DFT results

monoclinic Ni2Si(P2O7)2 (space group C2/c)
functional: r2SCAN+U
magnetic moment: 0.00 μB/atom

rhombohedral Bi3AsTe6 (space group R3m)
functional: r2SCAN meta-GGA
magnetic moment: 0.00 μB/atom

γ-Ce3Al
functional: r2SCAN meta-GGA
magnetic moment: 0.72 μB/atom

Y2Cr2Si2C (space group C2/m)
functional: r2SCAN meta-GGA
magnetic moment: 0.00 μB/atom

monoclinic ZnVO3 (zinc vanadium oxide) (space group C2/c)
functional: r2SCAN+U
magnetic moment: 0.20 μB/atom

orthorhombic La2Yb2Te5 (lanthanum ytterbium telluride) (space group Pmc21)
functional: r2SCAN+rVV10
remark: the magnetic order is undecided
magnetic moment: 0.00 μB/atom

KCuPtSe5 (space group P21/m)
functional: r2SCAN+rVV10
magnetic moment: 0.00 μB/atom

tetragonal Cu8Zn15BeAl8S32 (space group I-4)
functional: B3LYP
magnetic moment: 0.00 μB/atom